First-principles data

Cu1 O12 P3 Th2 in #15 by hybrid DFT (HSE06) -> calculated band gap 4.89 eV
Ti2Zn3Sn in Pmmm by DFT (r2SCAN) -> calculated band gap 0.00 eV
As3 Cs2 Mg4 Na2 Sb1 in #107 by rMGGAC -> calculated band gap 1.95 eV
Zr8Fe2Zn in C2/m by DFT (r2SCAN) -> calculated band gap 0.00 eV
KCuSi2 in P4/mmm by v2-sregTM -> calculated band gap 0.36 eV
Mo5 Sc1 in #12, P = 3 GPa by hybrid DFT (HSE06) -> calculated band gap 0.00 eV
Al2Ga2P3As in P3m1 by HISS+SOC -> calculated band gap 2.41 eV
LiRhS2 in Fd-3m by r2SCANh -> calculated band gap 2.01 eV
Bi2 La6 Sb3 Se1 in #12 by r2SCAN+rVV10 -> calculated band gap 0.00 eV
Al1 Ga6 In1 Se4 Te4 in #1 by HSE06+D3 -> calculated band gap 1.23 eV
Ga4 Ir2 Sc1 in #166 by HSE12s -> calculated band gap 0.00 eV
Ag1 Au1 K2 Te4 Zr1 in #21 by RS-DDH -> calculated band gap 2.14 eV